hexagonal MoTe<sub>2</sub>(0001) grown on tetragonal AlInAs<sub>2</sub>(100) [zincblende (110)], coincidence cell 2 | r2SCAN+rVV10 with HSE06 band edges | valence-band edge of MoTe<sub>2</sub> above that of AlInAs<sub>2</sub> 0.201 eV | conduction-band edge of MoTe<sub>2</sub> above that of AlInAs<sub>2</sub> 0.0112 eV
cubic ScN(100) grown on cubic AlSb(100) | r2SCAN+rVV10 with HSE06 band edges | valence-band edge of ScN above that of AlSb -0.637 eV | conduction-band edge of ScN above that of AlSb -1.27 eV